When CaSiF6 (space group Fm-3m, cubic) is calculated with r2SCAN shifted to the HSE06 gap, the static index of refraction (electronic only) is 1.33, the ε∞ is 1.76, the real part of the complex refractive index at 589 nm is 1.33, the reciprocal dispersive power is 130, the photon energy hν at the 1 per micron onset of direct absorption is 10.59 eV and the theoretical absorption onset relative to the band gap is 0.87 eV.
We ran DFT-HSE06 on Li2CaGeSe4 (space group I-42m) and found that its theoretical smallest valence-to-conduction band separation at the same k-point is 2.11 eV and its bandgap calculated with spin–orbit coupling (SOC) is 2.10 eV.
When Pd5Pt6In (space group Immm, orthorhombic) is calculated with DFT-r2SCAN, the average Bader volume of Pd is 14.3 Å³, the average Bader volume of Pt is 16.8 Å³ and the average Bader volume of In is 12.9 Å³.
We ran r2SCAN+rVV10 shifted to the HSE06 gap on C9H9N3O2 (space group P-1) and found that its theoretical absorption onset relative to the band gap is 0.05 eV, its photon energy hν at the 10 per micron onset of direct absorption is 2.63 eV, its α at 589 nm (direct transitions only) is 0.00 per μm and its ideal PCE at 0.5 μm absorber thickness (direct transitions only) is 13.3 %.